| Compound | Space group | Case | measured | Theory | Remark | Result |
|---|---|---|---|---|---|---|
| Y7FeI12 | R-3, No. 148 | - | - | HSE06 | - | maximum absolute local magnetic moment on Fe (atomic-sphere integration) 1.64 μ_B; maximum absolute local magnetic moment on Y (atomic-sphere integration) 0.14 μ_B |
| Sc4Mg3Co2 | P2/m, No. 10 | - | - | r2SCAN | - | DOS at EF 0.74 per eV per atom |
| SrCaY4O8 | Amm2, No. 38 | - | - | SevenNet-0 (machine-learned potential) | - | V/N 14.9 Å³/atom |
| (0001) Bi2Se surface | P-3m1, No. 164 | top layer Bi, then Bi and Se | - | r²SCAN+rVV10 | - | vacuum work function 4.53 eV |
| LaMg3Pd2 | P6/mmm, No. 191 | - | - | r2SCAN | - | minimum magnesium–palladium bond distance d_min 2.74 Å; minimum lanthanum–palladium bond distance d_min 3.16 Å |
| TaMo2SiC4 | P3m1, No. 156 | - | - | HSE12 | - | DOS near EF (about ±0.2 eV) 0.092 states/eV per atom |
| Ra3Fe2O6 | I4/mmm, No. 139 | - | - | r²SCAN+U shifted to the HSE06 gap | - | E_onset (direct absorption, α = 1/μm) 3.50 eV; calculated absorption onset relative to the band gap 0.55 eV; E_onset (direct absorption, α = 10/μm) 3.90 eV; direct absorption coefficient at 589 nm 0.00 per μm; ideal solar cell efficiency η (thickness L = 0.5 μm, direct absorption) 1.1 % |
| 1T-VCl2 | - | - | a = 3.6, c = 5.83 Å (CdI2 type, X-ray powder diffraction) | RPBE | it relaxed far from the starting structure | a-axis lattice constant 3.633 Å; c-axis length 7.293 Å |
| RaC2O4·H2O | C2/m | - | - | r2SCAN | - | radium electric field gradient (Vzz) 5.43 ×10²¹ V/m²; ηQ(Ra) 0.52; hydrogen electric field gradient (Vzz) 3.64 ×10²¹ V/m²; ηQ(H) 0.09; magnitude of e²qQ/h at the H site 0.252 MHz; highest H NQR frequency 0.194 MHz |
| La3Cu2Zn | Cmmm | - | - | r2SCAN | - | optical reflectivity R at 450 nm 55 %; optical reflectivity R at 550 nm 56 %; optical reflectivity R at 633 nm 55 %; optical reflectivity R at 650 nm 54 % |
| CsCl-type LiAg | Pm-3m, No. 221 | - | - | r2SCAN | - | total magnetic moment per atom 0.00 μB/atom |
| (1 1 0) BaAsF surface | Cmcm, No. 63 | 8.5 Å thick layer | - | r2SCAN | - | mean distance to the closest neighbouring atom 2.543 Å; film thickness (nucleus to nucleus) 6.782 Å; minimum interatomic distance 2.470 Å |